Crystal, Symmetry, System, Functional, RPBE reaction energy for formation from the competing phases [meV atom⁻¹]
Ta6In3C4, P-6m2, compare: mixture, RPBE against the same mixture relaxed again, 64